Simulation summary

## KB5C in P4/nmm
r2SCAN results
ρ: 2.50 g/cc
energy above the lowest-energy combination of other phases: -60 meV atom⁻¹
cohesive energy per atom: 5.83 eV atom⁻¹

## hexagonal CeNiP in #194
r2SCAN results
ρ: 7.08 g/cc
cohesive energy per atom: 5.28 eV atom⁻¹
N(EF): 0.80 per eV per atom

## tetragonal NiCd2 in #123
r2SCAN results
ρ: 8.29 g/cc
energy above the lowest-energy combination of other phases: 19 meV atom⁻¹
cohesive energy per atom: 2.27 eV atom⁻¹
N(EF): 0.49 per eV per atom

## tetragonal Li2CuUO4 in #139
r2SCAN+U results
ρ: 7.33 g/cc
energy above the lowest-energy combination of other phases: 117 meV atom⁻¹